Task: estimate the r²SCAN result for PdNiSi2 (space group P21/m).
Answer: cell volume (Z = 2) 107.1 Å³ and volume per atom 13.39 Å³